First-principles data

## C10H26Co3N4O20P4 (P-1)
r2SCAN+U+rVV10 results
ΔE<sub>hull</sub>: 175 meV/atom
density ρ: 2.36 g cm⁻³

## AgBr₆Na₂Tl (R3)
r2SCAN+rVV10 results
ΔE<sub>hull</sub>: 13 meV/atom
E<sub>coh</sub> per atom: 2.69 eV per atom
density ρ: 4.83 g cm⁻³
SOC-corrected formation energy: -1.017 eV per atom

## C<sub>16</sub>H<sub>10</sub>FNOS (P-1)
r2SCAN+rVV10 results
ΔE<sub>hull</sub>: 300 meV/atom
E<sub>coh</sub> per atom: 5.32 eV per atom
density ρ: 1.45 g cm⁻³

## Mg<sub>3</sub>AuAg<sub>2</sub> (P4/mmm)
SevenNet-0 (machine-learned potential) results
lowest zone-centre optic mode frequency (negative when imaginary): 58.00 1/cm

## HfS<sub>3</sub> (P2<sub>1</sub>/m)
DD-r2SCANH with spin-orbit coupling results
calculated energy band gap: 2.2 eV
measured: optical gap = 2.8 eV (ZrSe3 type, optical absorption)

## MgGeN<sub>2</sub> (I-42d), point defect V<sub>N</sub>
r2SCAN with HSE06 band edges results
(1−/0) CTL above the VBM: 3.28 eV
(1−/0) CTL below the CBM: 0.68 eV

## Hg0.5625Cd0.4375Se/ZnTe on ZnTe(001)
HSE06+SOC results
electron barrier from the first layer into the second layer: 1.978 eV
hole barrier from the first layer into the second layer: -0.382 eV
calculated energy gap of the first layer: 0.393 eV
calculated energy gap of the second layer: 1.989 eV

## AlBiO<sub>4</sub> (Cmcm)
PBEsol results
V/N: 12 A^3/atom